{"compound": "InS2Ti", "space_group": "P6_3/mmc", "system": "start: r²SCAN", "method": "G0W0@r²SCAN", "G0W0 electron lifetime at 2 eV [fs]": 1.9, "inelastic mean free path (IMFP) of 2 eV electrons from G₀W₀ [nm]": 0.7, "quasihole lifetime at 2 eV from one-shot GW [fs]": 11.5, "inelastic scattering length of holes at 2 eV in the G0W0 approximation [nm]": 4.8, "inelastic mean free path (IMFP) of 5 eV electrons from G₀W₀ [nm]": 0.7}